Simulation summary

Cu(001) on Zr-ended SrZrO3(010) (orthorhombic perovskite structure)
functional: r2SCAN+rVV10
remark: this method failed a lab check: a work of adhesion's change between two substrates
work of separation (WoS): 1.25 J/m²
min(W$_{sep}$, 2γ_metal): 1.25 J/m²
angle of contact: 112 deg

trigonal intermetallic Mg$_{2}$Y$_{3}$Zn (P-3m1)
functional: SevenNet-l3i5 (machine-learned potential)
elastic constant C$_{44}$: 16.74 GPa
maximum phonon frequency at Γ (simulation cell): 197.4 cm⁻¹
Poisson's ratio from the Hill-averaged bulk and shear moduli: 0.319
isotropic aggregate V$_{P}$: 4.147 km s⁻¹
polycrystalline transverse sound velocity: 2.139 km s⁻¹
Debye temperature from elastic wave velocities: 241.6 K

orthorhombic lanthanum niobium oxide La$_{3}$NbO$_{7}$ (Cmcm), +1.6% uniaxial strain parallel to [010]
functional: DFT-PBEsol
calculated VBM–CBM gap: 2.92 eV
measured: unstrained La3NbO7 (phase not stated): band gap 3.9 eV (powder)

tetragonal K$_{2}$NaSbO$_{4}$ (I-4)
functional: DFT (LDA)
calculated E$_{g}$^dir: 2.655 eV

monoclinic barium chromium nitride Ba$_{5}$CrN$_{5}$ (C2/m), temperature: 300 K
functional: r2SCAN+rVV10
median mean free path (MFP) of heat-conducting phonons: 68 nm
thermal-conductivity-weighted median phonon group velocity: 2.1 km s⁻¹
median lifetime of heat-carrying phonons: 26 ps

beta-TeO2 (Pbca), at 600 K
functional: r2SCAN+rVV10
lattice thermal conductivity along [010]: 3.5 W/(m·K)

orthorhombic intermetallic Y$_{6}$Cu$_{5}$Al (Cmmm)
functional: DFT-r2SCAN
Y-4d N(E$_{F}$) per eV per Y atom: 0.70
Cu-3d N(E$_{F}$) per eV per Cu atom: 0.082
Al-3p N(E$_{F}$) per eV per Al atom: 0.48

orthorhombic silver gold germanide Ag$_{4}$Au$_{3}$Ge (Immm)
functional: DFT-r2SCAN
V$_{zz}$ at the Ge nucleus: 3.73 ×10²¹ V/m²
Ge-site field-gradient asymmetry parameter: 0.79
abs(C$_{Q}$) for Ge: 17.7 MHz
highest Ge NQR frequency: 2.79 MHz

monoclinic neodymium magnesium tin oxide Nd$_{2}$MgSnO$_{6}$ (P2$_{1}$/c)
functional: DFT-r2SCAN
r2SCAN-BTE κ$_{l}$ ∥ a at 300 K: 5.37 W/(m·K)
b-axis κ$_{l}$ at T = 300 K obtained by solving the BTE with the r²SCAN functional: 4.62 W/(m·K)
κ$_{L}$ along c at 300 K (r2SCAN-BTE): 5.31 W/(m·K)
cutoff MFP giving half of the total lattice thermal conductivity at 300 K by the BTE with the r2SCAN meta-GGA: 67.1 nm
isotopically pure average lattice thermal conductivity at 300 K (r2SCAN, BTE): 5.16 W/(m·K)
proportion of heat-carrying phonon scattering due to four-phonon interactions in an r2SCAN BTE calculation at 300 K: 6.0 %

Cs4ICl3 (Cmmm), Cl and I on each other's sites, charge: 0
functional: r2SCAN+rVV10
energy cost of swapping two nearby atoms: -0.09 eV

1L-MoSSe (S side down) on a PdBi$_{2}$ electrode
functional: r2SCAN+rVV10 with HSE06 band edges
remark: this method failed a lab check: a barrier's change between two contacts, against spectra
n-type SBH: 0.187 eV
p-type SBH: 1.761 eV

Lu2W3O12 (C2/c)
functional: DFT-r2SCAN
optical permittivity ε$_{opt}$: 4.01
ε$_{ion}$: 7.38
refr. index: 2.00
refractive index anisotropy (Δn): 0.049
normal-incidence reflectance below the band gap: 0.112
electronic contribution to the polarizability: 26.4 Å³ per formula unit

triclinic strontium iron tungsten oxide Sr$_{12}$FeW$_{8}$O$_{36}$ (P-1), spin-unpolarized
functional: DFT-r2SCAN
calculated VBM–CBM gap: 0.00 eV

tetragonal ordered NaIn$_{0.5}$Ga$_{0.5}$Te$_{2}$ (I-42m)
functional: WC
hole effective mass (harmonic mean over directions): 0.894 m₀

BiCr2WO8 (Cmmm)
functional: r2SCAN+U
remark: has imaginary modes; may be too low, without LO-TO splitting
max. phonon frequency: 850 cm⁻¹

rhombohedral intermetallic BaIr$_{2}$Zn (R3m)
functional: DFT-r2SCAN
electronic DOS at the Fermi energy: 0.56 per eV per atom